{"compound": "a-Y0.9Ga0.1O1.5 in contact with 4H-SiC", "method": "DFT (r2SCAN)", "remark": "a learned potential made the glass", "gate dielectric density [g/cm^3]": 4.953, "ε_inf (insulator)": 3.749}
{"compound": "CoCuIn3", "space_group": "P3m1", "method": "SevenNet-0 (machine-learned potential)", "modulus of rigidity (Hill average) [GPa]": 19.69, "Hill Young's modulus EH [GPa]": 55.17, "elastic constant C11 [GPa]": 112.3, "elastic constant C12 [GPa]": 83.33, "elastic constant C13 [GPa]": 74.05, "elastic constant C33 [GPa]": 149.8}
{"compound": "(100)-oriented IrCaGe3 surface", "space_group": "I4mm", "system": "IrCaGe3 termination above IrCaGe3", "method": "DFT (r2SCAN)", "E_vac − EF [eV]": 4.17}
{"compound": "BiTm2Na3Te6", "space_group": "C2/m", "method": "r2SCAN+rVV10", "remark": "4f levels left out", "energy above the convex hull [meV/atom]": 5, "volumetric mass density [g/cm^3]": 6.17, "energy of formation including the spin-orbit interaction [eV per atom]": -1.209}
{"compound": "beta-Ga2O3", "space_group": "C2/m", "system": "Mg on Ga's site next to Zn on Ga's site", "method": "hybrid DFT (HSE06)", "remark": "the host may rearrange around Mg_Ga–Zn_Ga(+1)", "total magnetic moment in charge state +1 [μB]": 1}
{"compound": "Pb2VO8Se2Cl", "space_group": "P2_1", "method": "r2SCAN, corrected for spin-orbit coupling", "formation enthalpy [eV per atom]": -1.42}
{"compound": "Ag4SiO4 (silver orthosilicate)", "space_group": "P4_2/n", "method": "DFT (r2SCAN)", "remark": "without LO-TO splitting", "highest phonon wavenumber at q = 0 (without LO–TO splitting) [1/cm]": 885}
{"compound": "ZrCuSiAs-type ZnLaAsO", "space_group": "P4/nmm", "method": "DFT-PBEsol", "lowest zone-centre optic mode frequency (negative when imaginary) [1/cm]": 64.75}
{"compound": "SnGe4S2Te3", "space_group": "R3m", "system": "(11-20) surface, 6.1 Å film", "method": "DFT (LDA)", "remark": "doubtful: it includes the strain energy of another functional's geometry", "E_surf [J m-2]": 0.54}
{"compound": "HfGeTe3", "space_group": "Pnma", "method": "hybrid DFT (HSE06)", "calculated energy gap [eV]": 0.59}
{"compound": "C6H6CuN2O4", "space_group": "C2/c", "method": "r2SCAN+rVV10", "vibrational free energy at 50 K [meV/atom]": 183, "vibrational free energy at 100 K [meV/atom]": 182, "vibrational free energy at 200 K [meV/atom]": 175, "vibrational free energy at 298 K [meV/atom]": 164, "vibrational free energy at 600 K [meV/atom]": 109, "vibrational free energy at 1000 K [meV/atom]": -4}
{"compound": "Fm-3m Cu(111) on Fm-3m RaF2(111)", "method": "r2SCAN+rVV10", "remark": "this method failed a lab check: work of separation", "work of separation W_sep [J m-2]": 0.592}
{"compound": "BaSb2O6", "space_group": "P-31m", "system": "interstitial H", "method": "r2SCAN with HSE06 band edges", "remark": "further charges may be stable", "number of singly occupied orbitals in the +1 charge state": 0.00, "number of singly occupied orbitals in the 0 charge state": 1}
{"compound": "C10H14O5", "space_group": "P-1", "method": "r2SCAN+rVV10 shifted to the HSE06 gap", "589 nm refractive index along an indicatrix axis inclined at 18° to b": 1.52, "refractive index (589 nm, 19° from c)": 1.64, "refractive index at 589 nm for light polarized at 34° to a": 1.84}
{"compound": "ZnAs2 (zinc diarsenide)", "space_group": "P2_1/c", "method": "DFT (r2SCAN)", "energy above the convex hull [meV/atom]": 0.0, "E_coh per atom [eV per atom]": 2.63, "volumetric mass density [g/cm^3]": 5.12, "expt.": "density = 5.08 g/cm³"}
{"compound": "Ge36Te27Se37 glass (at.%)", "method": "r2SCAN+rVV10", "remark": "a learned potential made the glass", "gravimetric density [g/cm^3]": 4.760, "modulus of elasticity in tension [GPa]": 19.7, "mean coordination": 2.74, "mean bond length [angstrom]": 2.501, "energy of formation [eV per atom]": -0.0879}
{"compound": "Sc5Si0.75Ga2.25", "space_group": "P63/mcm", "system": "random alloy", "method": "DFT (r2SCAN)", "atomic volume [Å3/atom]": 20.6}
{"compound": "In0.4375Ga0.5625Sb/In0.5Al0.5Sb on In0.375Al0.625Sb(001)", "method": "HSE06+SOC", "conduction band discontinuity ΔEc (positive if higher in the second layer) [eV]": 0.590, "valence band discontinuity ΔEv (positive if higher in the first layer) [eV]": 0.213, "calculated Eg(first layer) [eV]": 0.227, "calculated Eg(second layer) [eV]": 1.03}
{"compound": "BaTe3 (barium tritelluride)", "space_group": "P-42_1m", "method": "r2SCAN+rVV10", "valence-band separation Ev1 − Ev2 [eV]": 0.00}
{"compound": "ZrSeSBr2", "space_group": "P-1", "method": "hybrid DFT (HSE06)", "calculated energy gap [eV]": 2.13}
{"compound": "Cr5W4", "space_group": "I4/mmm", "method": "DFT (r2SCAN)", "5d-projected local density of states at the Fermi level per eV per tungsten atom": 0.25, "3d-projected local density of states at the Fermi level per eV per chromium atom": 0.19}
{"compound": "Ta2TiO6", "space_group": "C2/m", "method": "r2SCAN+U", "C46 [GPa]": 20.5}
{"compound": "SnTi4MgC2", "space_group": "P-6m2", "method": "DFT (r2SCAN)", "atomic volume [Å3/atom]": 15.2}
{"compound": "ZnY2O4", "space_group": "C2/m", "system": "electrons in the conduction band", "method": "r2SCAN+SOC", "Seebeck coefficient at room temperature and a carrier concentration of 1e+18 cm⁻³ [μV/K]": -422, "Seebeck coefficient at room temperature and a carrier concentration of 1e+19 cm⁻³ [μV/K]": -230, "Seebeck coefficient at room temperature and a carrier concentration of 1e+20 cm⁻³ [μV/K]": -79}